DD-RSH-CAM predicts that a vacancy on the Te sublattice in orthorhombic Hg2BeTe3 (#36) (site 8b at 0.15 0.19 0.39) has a (2+/0) charge transition level above the VBM of 0.38 eV, a (2+/0) charge transition level below the CBM of 1.05 eV, a (0/2-) charge transition level above the VBM of 1.13 eV and a (0/2-) charge transition level below the CBM of 0.30 eV.
HSE06 gives Li on the Mg site in tetragonal K2MgH4 (#139) a (+/-) charge transition level above the VBM of 1.98 eV and a (+/-) charge transition level below the CBM of 2.53 eV.
r²SCAN with HSE06 band edges gives interstitial H in BiScO4 (Cmmm) a (+/0) charge transition level above the VBM of 1.74 eV and a (+/0) charge transition level below the CBM of 0.01 eV.
r²SCAN with HSE06 band edges gives a vacancy on the O sublattice in majindeite (Mg2Mo3O8) (site 6c at 0.49 0.51 0.58) a (2+/+) charge transition level above the VBM of 1.38 eV, a (2+/+) charge transition level below the CBM of 1.60 eV, a (+/0) charge transition level above the VBM of 1.67 eV, a (+/0) charge transition level below the CBM of 1.31 eV, a (0/-) charge transition level above the VBM of 2.61 eV and a (0/-) charge transition level below the CBM of 0.37 eV.